{"compound": "Zn2V2O7", "space_group": "P-1", "system": "wavelength: 589", "method": "HSE06", "index of refraction at λ = 589 nm (HSE06)": 2.14, "HSE06 birefringence at 589 nm": 0.138}